DFT results

Ta2V4O9 [P-1, triclinic] | r2SCAN+U | calculated Kane energy parameter of the lowest vertical band-to-band transition 0.01 eV | calculated blueshift of the optical absorption onset from the electronic band gap 0.09 eV | double refraction for 589 nm light 0.453 | refractive index at 589 nm 3.18
Rb3MgTiBr9 [P-31m, trigonal] | r2SCAN | calculated Kane energy parameter of the lowest vertical band-to-band transition 0.00 eV
Ba2CaMg2As2F4 [I4/mmm, tetragonal], gap: HSE06, wavelength: 193, thickness: 500 | r2SCAN | calculated Kane energy parameter of the lowest vertical band-to-band transition 0.00 eV